{"formula": "B6 V2 W1", "sg": "P6/mmm", "xc": "r²SCAN", "real dielectric function ε1(633 nm)": -14, "ε″(633 nm)": 17}
{"formula": "Sc4Ag3Au", "sg": "P4/mmm", "xc": "r²SCAN", "real dielectric function ε1(633 nm)": -2.4, "ε″(633 nm)": 5.9}
{"formula": "Au3 Cu1 Ga4 Sr2", "sg": "P-4m2", "xc": "r²SCAN", "real dielectric function ε1(633 nm)": -13, "ε″(633 nm)": 19}
{"formula": "Cu1 Ir1 Sr2", "sg": "R3m", "xc": "r2SCAN+rVV10", "real dielectric function ε1(633 nm)": 1.1, "ε″(633 nm)": 11}